Simulation summary

- orthorhombic SrSn$_3$Se$_4$ [Cmmm, orthorhombic]: r2SCAN+rVV10 total solar absorptance of an opaque surface 55 %, visible light transmittance of a 10 nm film 23 %, hyperbolic window width 0.00 eV, average interband ε₂ between 800 and 2500 nm 7.6
- rhombohedral Nb$_2$GaC (niobium gallium carbide) [R$\bar{3}$m, rhombohedral]: vdW-DF2 cell volume per atom 15.7 Å^3/atom
- orthorhombic K$_2$LiTiAs$_2$ [Ibam, orthorhombic]: r2SCAN+rVV10 formation energy from the elements -0.84 eV atom⁻¹
- monoclinic InAl$_2$CrSe$_6$ [C2/c, monoclinic]: r2SCAN shifted to the HSE06 gap calculated absorption onset relative to the band gap 0.13 eV, direct absorption onset at α = 10 μm⁻¹ 2.38 eV, optical absorption coefficient for vertical transitions at a wavelength of 589 nm 7.1 per μm, photovoltaic efficiency limit of a 0.5 μm film from direct optical transitions 26.2 %
- Cs3SmTb2Te6 [C2/m]: r2SCAN+rVV10 (remark: 4f levels left out) calculated bandgap 1.49 eV
- tetragonal GaAl$_4$Sb$_2$As$_3$ [I$\bar{4}$m2, tetragonal]: r2SCAN+D3(BJ) directionally averaged hole effective mass (harmonic mean) 0.232 m₀
- orthorhombic Ca$_2$PtGeSi$_2$ [Fmmm, orthorhombic]: HSE06 calculated bandgap 0.00 eV
- rhombohedral Na$_3$PbIn$_3$Br$_8$ [R$\bar{3}$m, rhombohedral]: r2SCAN+rVV10 formation energy from the elements -1.18 eV atom⁻¹
- GaN/a-Ta$_{0.7}$Ti$_{0.3}$O$_{2.35}$ interface: dielectric-dependent PBE0 (remark: a learned potential made the glass) calculated gate dielectric bandgap 5.200 eV
- monoclinic LaY$_2$C$_6$ [C2/m, monoclinic]: r²SCAN (remark: metallic, and in good metals electrons carry most of the heat) ratio of bulk to shear moduli (K/G) 2.52, longitudinal acoustic velocity 5.92 km s⁻¹, S-wave velocity V$_S$ 3.02 km s⁻¹, average elastic wave velocity v$_m$ 3.38 km s⁻¹, Debye temperature (Θ$_D$) 409 K, minimal lattice thermal conductivity (k$_{min}$) 1.1 W/m-K
- cubic ScPtAuIn [F$\bar{4}$3m, cubic]: r²SCAN 3d-projected local density of states at the Fermi level per eV per scandium atom 0.69, 5d-projected local density of states at the Fermi level per eV per platinum atom 0.27, 5d-projected local density of states at the Fermi level per eV per gold atom 0.098, 5s-projected local density of states at the Fermi level per eV per indium atom 0.055, 5p-projected local density of states at the Fermi level per eV per indium atom 0.42
- CsLiNp2Se4 [#63]: r2SCAN+rVV10 Np-projected spin moment magnitude from a calculation with spin-orbit coupling 3.56 Bohr magnetons
- Ag on a-HfSiO$_4$: r²SCAN (remark: a learned potential made the glass; this method failed a lab check: effective work function on HfO₂) effective work function 4.17 eV
- film of ilmenite-type CaSnO$_3$(01$\bar{1}$2) on CdGeAs$_2$(100): r2SCAN+rVV10 work of separation W$_{sep}$ 1.10 J m-2, minimum atom–atom distance between film and substrate 1.87 Å, interface dipole -0.882 eV
- orthorhombic NaAg$_2$Cl$_5$ [Cmcm, orthorhombic]: r2SCAN+rVV10 electron effective mass m$_e$* along the c direction 0.48 m₀, m$_e$*[010] 4.1 m₀
- Ni2CuGa2 [P4/mbm]: r²SCAN intensity reflection coefficient at 450 nm 54 %, intensity reflection coefficient at 550 nm 55 %, intensity reflection coefficient at 633 nm 50 %, intensity reflection coefficient at 650 nm 49 %
- tetragonal YbPd$_2$Pt [P4/mmm, tetragonal], +0.8% biaxial strain parallel to (001): r²SCAN (remark: doubtful) lattice constant c 3.979 Å, average nearest-neighbour interatomic distance 2.869 Å, shortest Yb–X distance (X in the first shell) 2.869 Å
- monoclinic NaLa$_2$RuO$_6$ [P2$_1$/c, monoclinic], 600 K: r²SCAN cubic anharmonic force as a percentage of the harmonic force at classical thermal displacements 22, percentage contribution of four-phonon processes to the scattering of heat-carrying phonons 12, 100 × κ$_C$/(κ$_P$ + κ$_C$) 28
- orthorhombic Cu$_2$PdSn [Pmn2$_1$, orthorhombic]: BEEF-vdW density of states within about 0.4 eV of the Fermi energy 0.348 states/eV per atom
- orthorhombic Sc$_2$InN$_3$ [Pmmm, orthorhombic], neutral N self-interstitial, 24-atom supercell: HSE06 (remark: doubtful) calculated width of the largest electronic gap close to E$_F$ 0.822 eV
- Cu2MoSe4 [P-42m], Se vacancy: r2SCAN+rVV10 with HSE06 band edges (+/0) level relative to the valence band maximum 0.22 eV, (+/0) level's depth below the conduction band minimum 1.13 eV
- 3R-tantalum carbosulfide(0001) [R$\bar{3}$m, rhombohedral], S termination above Ta: r2SCAN+rVV10 work of cleavage 25.6 meV/Å^2, average surface stress (f$_{xx}$ + f$_{yy}$)/2 (positive in tension) 0.1 N/m
- cubic Rb$_2$LiIrO$_6$ [Fm$\bar{3}$m, cubic]: PBEsol bulk modulus K 49 GPa
- tetragonal CdSnBi$_2$(111) [I$\bar{4}$2d, tetragonal]: r2SCAN+rVV10 surface formation energy 0.51 J m-2
- tetragonal W$_2$MoAl [P4$_2$/mmc, tetragonal]: r²SCAN unscreened Drude plasma energy 4.59 eV, minimum Drude plasma frequency over polarization directions 4.36 eV, energy of the lowest-lying plasmon 22.09 eV, total solar absorptance of an opaque surface 40 %, visible light transmittance of a 10 nm film 14 %, hyperbolic window width 0.00 eV
- tetragonal Sc$_5$Mg$_2$ [I4/mmm, tetragonal]: r²SCAN elastic constant C$_{11}$ 105 GPa, elastic constant C$_{12}$ 8.6 GPa, elastic constant C$_{13}$ 40.6 GPa, elastic constant C$_{33}$ 70.8 GPa, elastic constant C$_{44}$ 56.4 GPa, elastic constant C$_{66}$ 21.6 GPa
- C10H15ClCuN2O2S [P-1]: r2SCAN+rVV10 average net Bader charge per Cl atom -0.67 e
- tetragonal DySF (dysprosium sulfofluoride) [P4/nmm, tetragonal]: r²SCAN formation energy from the elements -3.38 eV atom⁻¹
- hexagonal GdCuO$_2$ [P6$_3$/mmc, hexagonal]: r²SCAN largest local spin magnetic moment μ$_{spin}$ 6.916 Bohr magnetons
- MnVF4 [Cmmm]: r2SCAN+U E above hull 3 meV atom⁻¹, ρ 3.91 g/cc
- BiTeI [P3m1], electrons: r2SCAN with spin–orbit coupling (remark: The undoped crystal's own electrons and holes change the coefficient by 10 μV/K or more up to 10¹⁸ per cm³ at 600 K and up to 10¹⁹ at 900 K, and the second set's often at heavier doping and lower temperature too. Those values hang on the gap, and on giving electrons and holes the same relaxation time. r2SCAN usually makes a gap too narrow. HSE06 gives these bands a gap of 0.44 eV) Seebeck coefficient at room temperature and a carrier concentration of 1e+18 cm⁻³ -351 uV/K, Seebeck coefficient at room temperature and a carrier concentration of 1e+19 cm⁻³ -158 uV/K, Seebeck coefficient at room temperature and a carrier concentration of 1e+20 cm⁻³ -55 uV/K
- tetragonal PdCuZn$_2$ [P4/mmm, tetragonal]: r²SCAN a 3.923 Å, lattice constant c 3.455 Å, ρ 9.393 g/cc, average nearest-neighbour interatomic distance 2.614 Å